First-principles data

MACE-MPA-0 (machine-learned potential) run on DySc4 (space group I4/mmm) finished: unit cell volume (10 atoms) = 259.9 Å³